{"compound": "CuPd₂Co", "space_group": "P4/mmm, tetragonal", "method": "DFT-r2SCAN", "unit cell volume (Z = 1) [Å³]": 52.80}
{"compound": "TaTiC₂", "space_group": "R3m, rhombohedral", "method": "DFT-PBEsol", "unit cell volume (hexagonal axes) [Å³]": 128.3, "number of atoms in the cell": 12}
{"compound": "InAlLa₆C₂", "space_group": "Fm3̄m, cubic", "method": "DFT-HSE06", "unit cell volume [Å³]": 1153, "number of formula units Z": 4}
{"compound": "Bi₂Sn₃", "space_group": "P3̄m1, trigonal", "method": "r2SCAN+rVV10", "unit cell volume (Z = 16) [Å³]": 2806}
{"compound": "MgCdTaPd9", "space_group": "I4/mmm", "method": "MACE-MPA-0 (machine-learned potential)", "unit cell volume [Å³]": 767.9, "number of formula units Z": 4}
{"compound": "IrMnSrO₆", "space_group": "P3̄1c, trigonal", "method": "DFT-r2SCAN", "unit cell volume (Z = 2) [Å³]": 239.0, "volume per atom [Å³]": 13.28}
{"compound": "NiFe₂", "space_group": "I4/mmm, tetragonal", "method": "DFT-r2SCAN", "unit cell volume (6 atoms) [Å³]": 68.70}
{"compound": "Sn₃Pd₅Ca", "space_group": "Cmcm, orthorhombic", "method": "DFT-r2SCAN", "unit cell volume (Z = 4) [Å³]": 750.2}